Computed values

According to r2SCAN, tetragonal TiCo2Al3 in P4/mmm has an energy above hull of 40 meV/atom, a cohesive energy of 4.64 eV/atom, a states at Fermi level of 0.45 per eV per atom, an unenhanced Sommerfeld coefficient of 6.42 mJ/(mol K²) and a density of 5.28 g/cm³.
At the r2SCAN level, monoclinic Y3CuGe3 in C2/m shows an energy above hull of 32 meV/atom, a cohesive energy of 4.84 eV/atom, a states at Fermi level of 0.34 per eV per atom, an unenhanced Sommerfeld coefficient of 5.53 mJ/(mol K²) and a density of 6.21 g/cm³.
At the r2SCAN level, monoclinic Ba2Pd6ZnSn in C2/m shows an energy above hull of 64 meV/atom, a cohesive energy of 3.92 eV/atom, a states at Fermi level of 0.29 per eV per atom, an unenhanced Sommerfeld coefficient of 6.8 mJ/(mol K²), a density of 8.00 g/cm³ and a formation energy with spin-orbit coupling of -0.579 eV/atom.
At the r2SCAN level, triclinic sodium dichromate (Na2Cr2O7) in P-1 shows a vibrational entropy (50 K) of 32 J/(mol K), a vibrational entropy (100 K) of 90 J/(mol K), a vibrational entropy (200 K) of 189 J/(mol K), a vibrational entropy (298 K) of 264 J/(mol K), a vibrational entropy (600 K) of 422 J/(mol K) and a vibrational entropy (1000 K) of 553 J/(mol K). When it is measured, the standard entropy is 277 J/(mol K) (298 K).
According to r2SCAN, tetragonal WMn2Pd9 in P4/mmm has an energy above hull of 15 meV/atom, a cohesive energy of 4.54 eV/atom, a states at Fermi level of 0.42 per eV per atom, an unenhanced Sommerfeld coefficient of 11.9 mJ/(mol K²), a density of 11.62 g/cm³ and a formation energy with spin-orbit coupling of -0.259 eV/atom.
At the r2SCAN level, rhombohedral Sc3Ni7B2 in R-3m shows an energy above hull of 7 meV/atom, a cohesive energy of 5.30 eV/atom, a states at Fermi level of 0.60 per eV per atom, an unenhanced Sommerfeld coefficient of 16.8 mJ/(mol K²) and a density of 6.59 g/cm³.
According to r2SCAN, NiMnS3 in R-3 has an energy above hull of 75 meV/atom, a cohesive energy of 3.98 eV/atom, a states at Fermi level of 0.05 per eV per atom, an unenhanced Sommerfeld coefficient of 0.55 mJ/(mol K²) and a density of 4.41 g/cm³.
According to r2SCAN+rVV10, TiSe2 in P-3c1 has an energy above hull of 0.0 meV/atom, a cohesive energy of 4.74 eV/atom, a states at Fermi level of 0.08 per eV per atom, an unenhanced Sommerfeld coefficient of 0.57 mJ/(mol K²) and a density of 5.16 g/cm³. In the lab, TiSe2 (P-3m1) shows a cohesive energy of 4.49 eV per atom (heats of formation). In the lab, TiSe2 (hexagonal, P-3m1) shows a density of 5.26 g/cm³.